[r2SCAN] Na₂ScAsSe₂S₂ [P2/m]: unit-cell volume = 172.6 Å³, number of atoms in the cell = 8
[r2SCAN+rVV10] Rb2AlBr5 [I4mm]: unit cell volume (Z = 2) = 560.8 Å³, volume per atom = 35.05 Å³
[PBE] FeSi-type RuSi [P2₁3]: unit cell volume (8 atoms) = 106.1 Å³, volume per atom = 13.27 Å³
[r2SCAN+U+rVV10] Mn₂Sb₃O₆Cl [P2/c]: conventional cell volume (48 atoms) = 799.2 Å³
[PBE] KTlCl₄ [I4₁/a]: cell volume (24 atoms) = 800.2 Å³
[r2SCAN] In2GaAlAs4 [P3m1]: unit-cell volume = 204.8 Å³, number of formula units Z = 1
[r2SCAN] Pb₃ZrSn₂O₉ [Pmm2]: cell volume V = 210.4 Å³, number of formula units Z = 1
[r2SCAN] ZrTaMoIr [F-43m]: unit cell volume = 272.0 Å³, number of atoms in the cell = 16
[r2SCAN] CsK₃AuCl₃ [Pm3̄m]: conventional cell volume (8 atoms) = 291.2 Å³
[PBE] Sn₃PbSe₄ [Pm3̄m]: volume of the unit cell (8 atoms) = 226.9 Å³
[r2SCAN] InGaS₂ [I4/mcm]: unit cell volume (16 atoms) = 375.3 Å³
[B1WC] KAgRbIrH₆ [F4̄3m]: cell volume = 531.6 Å³, number of formula units Z = 4